vanadium oxydifluoride [P1] by r2SCAN+U => cell volume 299.8 Å³, number of atoms in the cell 24, volume per atom 12.49 Å³
Y3LuSc4In2N10 [C2] by MACE-MPA-0 (machine-learned potential) => unit cell volume (40 atoms) 517.4 Å³, volume per atom 12.93 Å³
Ba4La8Fe8O29 [P2] by r2SCAN+U => cell volume V (Z = 1) 652.7 Å³
W2MoO9 [P-3m1] by DFT (LDA) => unit cell volume 162.3 Å³, number of atoms in the cell 12
Sr2Pb4I5Br7 [Pm] by r2SCAN+rVV10 => conventional cell volume 697.7 Å³, number of formula units Z 1
Mg2SnSiO6 [Cc] by DFT-PBEsol => unit-cell volume 444.6 Å³, number of formula units Z 4
ZnIn2SiAs4 [I-42m] by DFT-r2SCAN => unit-cell volume (Z = 2) 396.8 Å³
Mg3PdAl3Sn2 [P-62m] by DFT-HSE06 => volume of the unit cell 179.8 Å³, number of formula units Z 1
La3IrCu5 [P-6m2] by DFT-r2SCAN => cell volume (9 atoms) 187.9 Å³
epsilon-iron monosilicide by PET-OMAD-S (machine-learned potential) => unit cell volume (8 atoms) 85.31 Å³
CsCl-type LaIn by PET-OMAD-S (machine-learned potential) => unit cell volume 58.56 Å³, number of atoms in the cell 2
ordered Hf0.5Zr0.5O2 [P2_1/c] by DFT-PBE => conventional cell volume 154.1 Å³, number of atoms in the cell 12, volume per atom 12.84 Å³
Zn7Ni [Fm-3m] by DFT-r2SCAN => unit cell volume 424.3 Å³, number of formula units Z 4
cobalt dioxide [I-42d] by r2SCAN+U => volume of the unit cell (Z = 4) 228.4 Å³
KInO2 [P6_3/mmc] by DFT-HSE06 => cell volume (8 atoms) 116.3 Å³
Li3Sc3Ag3Al2Ga [Imm2] by DFT-r2SCAN => cell volume 401.0 Å³, number of formula units Z 2, volume per atom 16.71 Å³